Calculated properties

Formula; Symmetry; System; Functional; Remark; Result
monoclinic PtTe2F; C2/m, No. 12; at 600 K; r²SCAN+rVV10; -; "cubic-to-harmonic force ratio in percent at classical thermal displacements 25; percentage contribution of four-phonon processes to the scattering of heat-carrying phonons 14; wave-like tunneling share of κL in percent 7"
tetragonal Ir5Sc2B3(101) slab; P4/mbm, No. 127; -; r²SCAN; perhaps lowered by a distortion; surface energy σ 1.97 J/m²